We ran r²SCAN+rVV10 on Cu2ScSb2O4Se2 (I4/mmm, tetragonal) and found that its N(EF) with SOC is 0.17 per eV per atom. We ran r²SCAN+rVV10 on Tl2AgNpCl8 (P2/m, monoclinic) and found that its N(EF) with SOC is 0.25 per eV per atom. When Y4SbTe2Se (P2/m) is calculated with r²SCAN+rVV10, the N(EF) with SOC is 0.43 per eV per atom. When Bi3O2(PO4)2 (P-1, triclinic) is calculated with r²SCAN, the N(EF) with SOC is 0.26 per eV per atom. When Cr2TeSe2 (Immm) is calculated with r²SCAN, the N(EF) with SOC is 0.32 per eV per atom. When Sc3TaCo4 (Pmmm, orthorhombic) is calculated with r²SCAN, the N(EF) with SOC is 0.32 per eV per atom and the cohesive energy per atom with spin-orbit coupling (SOC) is 5.06 eV per atom. When HoOsB4 (Pbam) is calculated with r²SCAN, the N(EF) with SOC is 0.14 per eV per atom. We ran r²SCAN+rVV10 on CaLaBiO (P4/nmm, tetragonal) and found that its N(EF) with SOC is 0.13 per eV per atom. We ran r²SCAN on WRh5Zn4 (P4/mmm, tetragonal) and found that its N(EF) with SOC is 0.54 per eV per atom and its cohesive energy per atom with spin-orbit coupling (SOC) is 4.36 eV per atom. When GaTh4Se3 (Pm-3m) is calculated with r²SCAN+rVV10, the N(EF) with SOC is 0.75 per eV per atom. When Ag7Au (Fm-3m, cubic) is calculated with r²SCAN, the N(EF) with SOC is 0.25 per eV per atom. We ran r²SCAN+rVV10 on GdSiI (P-3m1) and found that its N(EF) with SOC is 0.26 per eV per atom. We ran r²SCAN on Pt8Al2Si (C2/m, monoclinic) and found that its N(EF) with SOC is 0.37 per eV per atom and its cohesive energy per atom with spin-orbit coupling (SOC) is 5.46 eV per atom. We ran r²SCAN on NiSnTe (Pmn21) and found that its N(EF) with SOC is 0.39 per eV per atom. When Ba2AgAu6Si (R-3m) is calculated with r²SCAN, the N(EF) with SOC is 0.42 per eV per atom. We ran r²SCAN on CrPt5Sb (P4/mmm, tetragonal) and found that its N(EF) with SOC is 0.74 per eV per atom. We ran r²SCAN on Ta5Cr4Fe (P4/mmm, tetragonal) and found that its N(EF) with SOC is 0.65 per eV per atom and its cohesive energy per atom with spin-orbit coupling (SOC) is 5.58 eV per atom. We ran r²SCAN on Y2HfZrAs4 (P2/m, monoclinic) and found that its N(EF) with SOC is 0.41 per eV per atom. We ran r²SCAN on Ca2Rh3IrAs4 (P-4m2, tetragonal) and found that its N(EF) with SOC is 0.43 per eV per atom. We ran r²SCAN on Au2MnAl (P4/mmm) and found that its N(EF) with SOC is 0.28 per eV per atom. When Am9O16 (P-1, triclinic) is calculated with r²SCAN, the N(EF) with SOC is 0.57 per eV per atom. We ran r²SCAN on Y2IrPtC (P4/mmm, tetragonal) and found that its N(EF) with SOC is 0.38 per eV per atom and its cohesive energy per atom with spin-orbit coupling (SOC) is 6.30 eV per atom. We ran r²SCAN+rVV10 on Dy2ErIn3Te6 (C2/m) and found that its N(EF) with SOC is 0.017 per eV per atom. We ran r²SCAN on Mg4AuIn2 (I4/mmm, tetragonal) and found that its N(EF) with SOC is 0.32 per eV per atom.